First-principles data

Task: estimate the r²SCAN result for Ni15GaGe4 (space group P4/mmm).
Answer: field gradient Vzz (Ga) 0.04 ×10²¹ V/m², field gradient's asymmetry (Ga) 0.00, quadrupole coupling size (Ga) 0.173 MHz and highest NQR line (Ga) 0.087 MHz

Task: estimate the r²SCAN result for Li5SbS4 (space group Immm).
Answer: energy above hull 78 meV/atom, cohesive energy 3.37 eV/atom, density 2.55 g/cm³ and formation energy with spin-orbit coupling -1.144 eV/atom